r2SCAN run on Ti2GeN in P6_3/mmc finished: imaginary part of the interband dielectric function at 0.5 eV = 38, imaginary part of the interband dielectric function at 0.75 eV = 46, imaginary part of the interband dielectric function at 1 eV = 43, imaginary part of the interband dielectric function at 1.25 eV = 22, imaginary part of the interband dielectric function at 1.5 eV = 17, imaginary part of the interband dielectric function at 2 eV = 20
r2SCAN+rVV10 run on AgInSbSe4 in Imma finished: average interband ε₂ between 800 and 2500 nm = 1.9